Within MACE-MPA-0 (machine-learned potential), PbHfO3 [#167] is found to have a volume of the conventional unit cell (hexagonal axes) of 426.4 Å³, a number of atoms in the cell of 30 and a volume per atom of 14.21 Å³.